DFT results

Calculations on ZrTiPt2Si2 (P-4m2) with GGA-PBEsol (remark: doubtful) yield an εs of 22.
With r²SCAN, we obtain for La2ReO5 (I4/m) an εs of 20.
With r²SCAN, we obtain for AgFSeSr (P4/nmm) an εs of 15.
With r²SCAN+rVV10 and HSE06, we obtain for niobium tetrafluoride (NbF4) (I4/mmm) an εs of 18.